{"formula": "amorphous Si15Se85", "xc": "r²SCAN+rVV10", "remark": "a learned potential made the glass", "mean Born effective charge (BEC) on selenium atoms [e]": -0.40, "mean Born effective charge (BEC) on silicon atoms [e]": 2.28}